Simulation summary

Q: What does r²SCAN give for monoclinic Ba$_{2}$SrWO$_{6}$ (C2/m, No. 12)?
A: The r2SCAN high-frequency relative permittivity is 4.12.

Task: estimate the r²SCAN result for monoclinic GeSeS (P2$_{1}$/c, No. 14).
Answer: r2SCAN high-frequency relative permittivity 5.71

Task: estimate the r²SCAN result for Ag2HgSiSeS3 (Cm).
Answer: r2SCAN high-frequency relative permittivity 7.18

Q: What does r²SCAN give for KNaLaTaO5 (P4/nmm)?
A: The r2SCAN high-frequency relative permittivity is 3.31.

Q: What does r²SCAN give for monoclinic AgMgGaSe$_{3}$ (Cm, No. 8)?
A: The r2SCAN high-frequency relative permittivity is 6.31.

Task: estimate the r²SCAN result for CuScSnS3 (Cmc21).
Answer: r2SCAN high-frequency relative permittivity 10.35

Task: estimate the r²SCAN result for melilite-type Sr$_{2}$MgSi$_{2}$O$_{7}$.
Answer: r2SCAN high-frequency relative permittivity 2.71

Task: estimate the r²SCAN result for tetragonal MgZrN$_{2}$ (I4$_{1}$/amd, No. 141).
Answer: r2SCAN high-frequency relative permittivity 8.04

Task: estimate the r²SCAN result for tetragonal FeGa$_{2}$Al (P$\bar{4}$2$_{1}$m, No. 113).
Answer: r2SCAN high-frequency relative permittivity 21.35

Task: estimate the r²SCAN result for V2WO8 (Cmm2).
Answer: r2SCAN high-frequency relative permittivity 5.64

Q: What does r²SCAN give for orthorhombic TmBO$_{3}$ (Ama2, No. 40)?
A: The r2SCAN high-frequency relative permittivity is 3.22.

Task: estimate the r²SCAN result for half-Heusler LiCdP (F-43m).
Answer: r2SCAN high-frequency relative permittivity 9.23